Simulation summary

[r2SCAN+rVV10] LiAlSe2 (space group Pna21): CB to CB+1 separation ΔE at the CBM k-point = 0.59 eV, smallest energy separation to the next band among states near the valence band maximum = 0.02 eV, minimum eigenvalue of the hole effective-mass tensor = 0.67 mₑ, effective hole mass m_h* along the direction of largest mass = 2.45 mₑ, splitting between the spin-up and spin-down valence band maxima = 0.00 eV, energy separation between the highest and second-highest valence bands at the VBM k-point = 0.08 eV